Computed values

With r²SCAN+D3(BJ), we obtain for trigonal ordered HgS0.75Te0.25 (P3m1) a conventional cell volume (8 atoms) of 224.4 Å³. Calculations on trigonal Nb2Ru (P-3m1) with HSE06 yield a conventional cell volume of 96.68 Å³ and a number of atoms in the cell of 6. Calculations on rhombohedral CsIF6 (R-3m) with revTPSS yield a conventional cell volume (hexagonal axes, Z = 3) of 506.8 Å³. With r²SCAN, we obtain for orthorhombic ZnV2O6 (Amm2) a conventional cell volume (18 atoms) of 266.9 Å³. Calculations on tetragonal HfNbTi3C5 (I4mm) with PBEsol yield a conventional cell volume of 212.9 Å³ and a number of formula units Z of 2. Calculations on rhombohedral Zr3N2 (R-3m) with HISS yield a conventional cell volume (hexagonal axes, 15 atoms) of 214.8 Å³. With r²SCAN, we obtain for monoclinic Hf2Ni (C2/m) a conventional cell volume of 217.7 Å³, a number of atoms in the cell of 12 and a volume per atom of 18.14 Å³. Calculations on trigonal Tm5ZrMnCo9Si2 (P3m1) with r²SCAN yield a conventional cell volume of 266.4 Å³ and a number of atoms in the cell of 18. Calculations on A15 Nb3Pb (Pm-3n) with HSE06 yield a conventional cell volume of 151.2 Å³ and a number of formula units Z of 2. With r²SCAN+SOC, we obtain for B2 AlNi (Pm-3m) a conventional cell volume (2 atoms) of 23.48 Å³. Calculations on Ba7Sc(BO3)6 (R-3) with r²SCAN yield a conventional cell volume (hexagonal axes, 96 atoms) of 1444 Å³. Calculations on monoclinic Y5C (C2/m) with r²SCAN yield a conventional cell volume (24 atoms) of 685.7 Å³ and a volume per atom of 28.57 Å³. Calculations on monoclinic Cs2Sc2UTe6 (C2/m) with r²SCAN+rVV10 yield a conventional cell volume of 864.2 Å³ and a number of atoms in the cell of 22. Calculations on tetragonal Cs6AgAu3I2 (I4mm) with PBEsol yield a conventional cell volume of 962.2 Å³, a number of atoms in the cell of 24 and a volume per atom of 40.09 Å³. Calculations on Mn6IrPd (P-6m2) with SevenNet-l3i5 (machine-learned potential) yield a conventional cell volume of 95.71 Å³, a number of atoms in the cell of 8 and a volume per atom of 11.96 Å³. With BEEF-vdW, we obtain for O (Cmme) a conventional cell volume of 106.8 Å³ and a number of atoms in the cell of 8.